According to r²SCAN, NiMn$_3$Hf$_2$ (space group #166) has an ε′(633 nm) of 0.08 and an imaginary part of the relative permittivity at 633 nm of 27.
According to r2SCAN+rVV10, SnInF$_3$ (space group #36) has a hull distance of 116 meV/atom, an E$_{coh}$ of 3.91 eV atom⁻¹, a D$_{calc}$ of 5.27 g/cm³ and a DFT+SOC formation energy of -2.147 eV atom⁻¹.
According to r²SCAN, Mo$_7$V (space group #123) has a formation energy from the elements of -0.06 eV atom⁻¹.
According to r²SCAN, PdSc$_2$ (space group #189) has a mean Bader charge on scandium atoms of 1.42 e and a mean Bader charge on palladium atoms of -2.83 e.
According to r²SCAN, TiAu$_2$Li$_2$S$_4$ (space group #121) has a m$_h$* (harmonic average over directions) of 0.583 m_e and a highest Γ-point phonon frequency of the simulation cell of 409.9 cm⁻¹.
According to r²SCAN, Li3Hg2SbO6 (space group C2/m) has a calculated bandgap of 1.04 eV.
According to HSE06, Ni migration by the interstitial mechanism in CaF2 (fluorite-type, charge +2, unpaired electrons: 2) (remark: r2SCAN's value in the smaller cell, where this and the later corrections are taken, differs from the larger cell's by 0.29 eV; this method missed its lab check) has a barrier to long-range migration in 3D of 2.02 eV.
At the r2SCAN+rVV10 level, C$_8$H$_8$N$_4$O$_2$ (space group #2) shows an electron effective mass along an axis tilted 16 degrees from [110] of 2.1 m_e and an electron effective mass in a direction tilted 7 degrees from the c axis of 4.8 m_e.
At the r2SCAN+U level, Mn$_4$NiO$_8$ (space group #12) shows a magnetic moment per atom of 0.31 μB/atom.
In the lab, LaPO4 (P21/c) shows a band gap of 8.7 eV. According to HSE06, lanthanum phosphate (LaPO$_4$) (space group #62) has a calculated min. direct gap of 6.70 eV and a bandgap calculated with spin–orbit coupling (SOC) of 6.69 eV.
At the PBEsol level, Ga$_2$MgY$_2$ (space group #127) shows a magnetic moment per atom of 0.00 μB/atom.
At the r2SCAN+U level, MgFe$_4$P$_4$O$_{16}$ (space group #2) shows a pressure coefficient of the band gap dE_g/dP of 22.0 meV/GPa, a calculated band-gap deformation potential dE_g/d ln V of -0.75 eV, a calculated volume deformation potential of the minimum direct band gap of -0.70 eV, a logarithmic volume derivative of the magnetic moment of 0.01 and a K of 33.9 GPa.
At the r²SCAN level, TaReMoP3 (space group Cm) shows a formation energy from the elements of -0.63 eV atom⁻¹.
According to r2SCAN, at 300 K with vibrations, NiAs-type barium oxide (space group #194) has a r2SCAN volume at 300 K including vibrational effects of 20.88 Å^3/atom.
At the r²SCAN level, Ru$_2$MnTi (space group #123) shows a bare plasma frequency ω$_{pl}$ of 3.01 eV, an RMS Fermi velocity of 2.75 ×10⁵ m/s, an interconnect figure of merit ρλ of 18.5 ×10⁻¹⁶ Ω m², a lowest Drude plasma frequency of 2.95 eV, an ω$_p$,max of 3.12 eV and a ρ$_{0λ}$ along the best axis of 17.3 ×10⁻¹⁶ Ω m².
According to GFN1-xTB (tight binding), AlRh$_7$ (space group #225) has a Hill-averaged shear modulus G$_H$ of 106.3 GPa, an aggregate Young's modulus Y (VRH) of 267.7 GPa, a single-crystal elastic constant C11 of 285.5 GPa, a single-crystal elastic constant C12 of 134.6 GPa, a single-crystal elastic constant C44 of 133.8 GPa and an isotropic Poisson ratio (VRH) of 0.259.
According to r2SCAN+SOC, tin monoxide (SnO) (space group #31) has a thermopower S (undoped, T = 900 K) of -388 μV/K.
According to r2SCAN+rVV10, MoN(10$\bar{1}$0) deposited on V$_2$Se$_9$(110) (remark: this method failed a lab check: work of separation) has a work of separation W$_{sep}$ of 2.25 J m⁻².
At the r²SCAN level, the (001) face of Zn$_4$IrNiLa$_2$ (space group #38) (top layer La, then 2 Zn) shows a mean surface energy γ of 1.05 J m⁻² and a tensile surface stress averaged over both faces and all in-plane directions of 1.2 N/m.
According to r2SCAN+rVV10, Pu$_2$KCl$_6$ (space group #162) has an absolute local spin moment on Pu including SOC of 4.94 Bohr magnetons and a net spin moment with SOC of 10.72 μB per formula unit.
At the LDA (VWN) level, Nb2SnSe6 (space group P-3m1) shows a calculated bandgap of 0.00 eV.
At the r²SCAN level, YPb$_3$/SiGe(100) shows a γ$_{int}$ of 0.10 J m⁻².
At the LDA level, the (010) face of AlInSe$_2$ (space group #9) (8.7 Å thick film) shows an E$_{vac}$ − E$_{CBM}$ of 3.45 eV.
According to r²SCAN, the 119Sn Mössbauer spectrum of SnAu$_{11}$La (space group #12) has a Sn Mössbauer isomer shift with respect to CaSnO$_3$ or SnO$_2$ of 1.66 mm/s, a Sn quadrupole splitting of -0.45 mm/s, an EFG tensor eigenvalue V$_{zz}$ for Sn of 5.18 ×10²¹ V/m² and an EFG asymmetry parameter η at the Sn site of 0.57.